crystal; symmetry; method; result
orthorhombic Zn₃ZrS₅; Pmma, no. 51; r²SCAN; "unit-cell volume 367.2 Å³; number of atoms in the cell 18"
orthorhombic V₂O₅; Pmmn, no. 59; HSE06; "cell volume V (14 atoms) 193.5 Å³; volume per atom 13.82 Å³"
orthorhombic Mo₄Ni; Fmmm, no. 69; SevenNet-0 (machine-learned potential); "cell volume 300.4 Å³; number of formula units Z 4; volume per atom 15.02 Å³"
tetragonal TiCo₂Ag; P4/mmm, no. 123; PBEsol; "volume of the unit cell 50.51 Å³; number of atoms in the cell 4"
half-Heusler CuMgBi; F-43m; HSE06; "unit cell volume 259.9 Å³; number of atoms in the cell 12"
orthorhombic MoSbAs; Cmc2₁, no. 36; HISS; "cell volume V 225.6 Å³; number of atoms in the cell 12"
tetragonal Au₉ZnGa₂; P4/mmm, no. 123; PET-OMat-S (machine-learned potential); "unit-cell volume 210.7 Å³; number of formula units Z 1; volume per atom 17.55 Å³"
Li3BiO4; P2/c; PBEsol; "unit cell volume 163.7 Å³; number of atoms in the cell 16"
tetragonal CsCuC₂; P4₂/mmc, no. 131; PET-OMat-S+D3(BJ) (machine-learned potential); conventional cell volume (Z = 2) 218.6 Å³
orthorhombic ordered Al₀.₅In₀.₅P₀.₂₅As₀.₂₅Sb₀.₅; Fmm2, no. 42; PBEsol; "unit cell volume (32 atoms) 885.2 Å³; volume per atom 27.66 Å³"
FeCo3Ge; R-3m; r²SCAN; volume of the unit cell (hexagonal axes, 30 atoms) 341.4 Å³
orthorhombic Fe₂CoPd; Cmmm, no. 65; PBE; "conventional cell volume (Z = 2) 101.3 Å³; volume per atom 12.66 Å³"
orthorhombic Sr₄Ag; Fmmm, no. 69; r2SCAN+rVV10; "unit cell volume 876.4 Å³; number of formula units Z 4; volume per atom 43.82 Å³"
tetragonal Na₂Te; P4/nmm, no. 129; PET-OMAD-S (machine-learned potential); "conventional cell volume 176.1 Å³; number of formula units Z 2"
tetragonal YRuRhAs₂; I-4m2, no. 119; HSE06; "volume of the conventional unit cell (10 atoms) 170.5 Å³; volume per atom 17.05 Å³"
CdBeGeSe4; I-4; r2SCAN+rVV10; "volume of the conventional unit cell 335.0 Å³; number of formula units Z 2"
NaLiTe; P4/nmm; PBE; cell volume (Z = 2) 152.0 Å³
Ag4B9Se9; P-1; r²SCAN; "conventional cell volume 908.6 Å³; number of atoms in the cell 44"
tetragonal CdTiCo₆C₂; P4/mmm, no. 123; PBEsol; unit cell volume (Z = 1) 105.1 Å³
trigonal La₃N₂S; P-3m1, no. 164; HSE06; "unit cell volume 123.1 Å³; number of formula units Z 1"
orthorhombic In₄AuAs₅; Imm2, no. 44; MACE-MPA-0 (machine-learned potential); "volume of the unit cell 577.9 Å³; number of formula units Z 2"
hexagonal Lu₂CS; P6₃/mmc, no. 194; vdW-DF-cx; "unit cell volume (Z = 2) 137.3 Å³; volume per atom 17.16 Å³"
hexagonal ordered In₀.₅Ga₀.₅S; P-6m2, no. 187; r2SCAN+D3(BJ); "conventional cell volume 190.8 Å³; number of atoms in the cell 8; volume per atom 23.85 Å³"
NaCl-type SrO; -; rigid-ion Morse (force field); "cell volume V 136.2 Å³; number of atoms in the cell 8; volume per atom 17.03 Å³"